{"formula": "Zr3O2", "sg": "R-3c", "xc": "r2SCAN meta-GGA", "elastic constant (C11) [GPa]": 337, "elastic constant (C12) [GPa]": 92.2, "elastic constant (C13) [GPa]": 140, "elastic constant (C33) [GPa]": 282, "elastic constant (C44) [GPa]": 121, "elastic constant (C14) [GPa]": -13.1}
{"formula": "tetragonal Ga₃La₂Pd₄Sc", "sg": "P4̄m2, #115", "xc": "r2SCAN meta-GGA", "elastic constant (C11) [GPa]": 116, "elastic constant (C12) [GPa]": 81.2, "elastic constant (C13) [GPa]": 92.2, "elastic constant (C33) [GPa]": 126, "elastic constant (C44) [GPa]": 26.3, "elastic constant (C66) [GPa]": 20.0}
{"formula": "triclinic P₂S₇", "sg": "P1̄, #2", "xc": "r2SCAN+rVV10", "elastic constant (C11) [GPa]": 22.2, "elastic constant (C12) [GPa]": 6.6, "elastic constant (C13) [GPa]": 9.6, "elastic constant (C22) [GPa]": 33.3, "elastic constant (C23) [GPa]": 5.7, "elastic constant (C33) [GPa]": 24.8}
{"formula": "C12H7N3OS", "sg": "Cc", "xc": "r2SCAN+rVV10", "elastic constant (C11) [GPa]": 44.5, "elastic constant (C12) [GPa]": 5.4, "elastic constant (C13) [GPa]": 5.9, "elastic constant (C22) [GPa]": 18.5, "elastic constant (C23) [GPa]": 9.9, "elastic constant (C33) [GPa]": 18.5}
{"formula": "monoclinic Ca₂GaIr₂Mg₃", "sg": "Cm, #8", "xc": "r2SCAN meta-GGA", "elastic constant (C11) [GPa]": 73.0, "elastic constant (C12) [GPa]": 36.3, "elastic constant (C13) [GPa]": 33.1, "elastic constant (C22) [GPa]": 110, "elastic constant (C23) [GPa]": 54.8, "elastic constant (C33) [GPa]": 88.2}
{"formula": "tetragonal Cu₂GaMnTe₄", "sg": "I4̄2m, #121", "xc": "r2SCAN+rVV10", "elastic constant (C11) [GPa]": 66.5, "elastic constant (C12) [GPa]": 50.2, "elastic constant (C13) [GPa]": 47.2, "elastic constant (C33) [GPa]": 66.4, "elastic constant (C44) [GPa]": 19.6, "elastic constant (C66) [GPa]": 22.0}
{"formula": "rhombohedral F₆MnSr", "sg": "R3̄m, #166", "xc": "r2SCAN+U", "elastic constant (C11) [GPa]": 98.7, "elastic constant (C12) [GPa]": 57.3, "elastic constant (C13) [GPa]": 38.6, "elastic constant (C33) [GPa]": 150, "elastic constant (C44) [GPa]": 28.8, "elastic constant (C14) [GPa]": 2.1}
{"formula": "hexagonal NSi₃V₅", "sg": "P6₃/mcm, #193", "xc": "r2SCAN meta-GGA", "elastic constant (C11) [GPa]": 413, "elastic constant (C12) [GPa]": 131, "elastic constant (C13) [GPa]": 126, "elastic constant (C33) [GPa]": 352, "elastic constant (C44) [GPa]": 148}
{"formula": "monoclinic InNiS₃Ti", "sg": "P2₁/m, #11", "xc": "r2SCAN meta-GGA", "elastic constant (C11) [GPa]": 42.7, "elastic constant (C12) [GPa]": 22.3, "elastic constant (C13) [GPa]": 23.2, "elastic constant (C22) [GPa]": 106, "elastic constant (C23) [GPa]": 25.8, "elastic constant (C33) [GPa]": 72.3}